Calculated properties

formula; symmetry; theory; result
tetragonal intermetallic MgCdY₆Zn₄; P4/mmm; HSE12; "cell volume V 293.2 Å³; number of formula units Z 1"
monoclinic TlPb₂BiTe₄ (thallium lead bismuth telluride); C2/m; r²SCAN+rVV10; unit cell volume (16 atoms) 555.4 Å³
ferroelectric CsH₂PO₄; -; r²SCAN+rVV10; unit cell volume (Z = 2) 225.3 Å³
tetragonal BaNbCuAs₂ (barium niobium copper arsenide); I-4m2; DFT (PBEsol); cell volume V (10 atoms) 218.7 Å³
monoclinic CdSiTe₃; C2/m; r²SCAN+rVV10; "unit cell volume (20 atoms) 685.2 Å³; volume per atom 34.26 Å³"
rhombohedral SnCdTe₂ (tin cadmium telluride); R-3m; PET-OMat-S (machine-learned potential); "cell volume (hexagonal axes, 12 atoms) 368.9 Å³; volume per atom 30.74 Å³"
cubic intermetallic HfRhCuSn; F-43m; DFT (PBEsol); cell volume (Z = 4) 259.7 Å³
tetragonal Cs₂HAuI₆; I4/mmm; r2SCAN meta-GGA; "cell volume V 833.3 Å³; number of formula units Z 2"
trigonal Eu₂SeF₂; P-3m1; DFT (PBE); "volume of the unit cell (5 atoms) 108.0 Å³; volume per atom 21.61 Å³"
tetragonal Co₃Si (cobalt silicide); I4/mmm; r2SCAN meta-GGA; "cell volume 85.13 Å³; number of formula units Z 2"
β-Zr; -; DFT (PBEsol); "unit cell volume (2 atoms) 43.64 Å³; volume per atom 21.82 Å³"
monoclinic intermetallic CoNi₄Cu₂; C2/m; DFT (PBEsol); unit cell volume (Z = 2) 148.7 Å³